Compound  Space group  Method  Result
orthorhombic Y3GeC  Cmcm, #63  r²SCAN  local magnetic moment on Ge -0.04 Bohr magnetons
hexagonal BaYZn2Ge2  P63/mmc, #194  r²SCAN  local magnetic moment on Ba 0.10 Bohr magnetons; local magnetic moment on Y 0.08 Bohr magnetons
Ba4AgInI2  P2/m  r2SCAN+rVV10  local magnetic moment on Ag 0.05 Bohr magnetons
hexagonal La3N  P63/mcm, #193  r2SCAN+rVV10  local magnetic moment on La 0.15 Bohr magnetons
tetragonal CrFeCo14  P4/mmm, #123  r²SCAN  local magnetic moment on Cr -2.74 Bohr magnetons; local magnetic moment on Fe 3.04 Bohr magnetons
cubic Laves phase GdIr2  -  r²SCAN  local magnetic moment on Gd 7.11 Bohr magnetons; local magnetic moment on Ir -0.11 Bohr magnetons
orthorhombic MnSbO4  Pbcn, #60  r2SCAN+U  local magnetic moment on Mn 3.39 Bohr magnetons
orthorhombic VCr2Ga  Ama2, #40  r²SCAN  local magnetic moment on V -1.79 Bohr magnetons; local magnetic moment on Ga -0.03 Bohr magnetons
Zr6MnGe2  P-62m  r²SCAN  local magnetic moment on Mn 2.76 Bohr magnetons
cubic VMnPtGa  F-43m, #216  r²SCAN  local magnetic moment on V -2.27 Bohr magnetons; local magnetic moment on Mn 3.66 Bohr magnetons; local magnetic moment on Pt 0.14 Bohr magnetons
monoclinic Ag3UI2F6  C2/m, #12  r2SCAN+U  local magnetic moment on U 0.88 Bohr magnetons
rhombohedral Eu2AsI  R-3m, #166  r2SCAN+rVV10  local magnetic moment on Eu 6.83 Bohr magnetons; local magnetic moment on As -0.11 Bohr magnetons
monoclinic Nb2V3As2  C2/m, #12  r²SCAN  local magnetic moment on Nb -0.04 Bohr magnetons
orthorhombic V3CrIr4  Cmmm, #65  r²SCAN  local magnetic moment on Cr -2.23 Bohr magnetons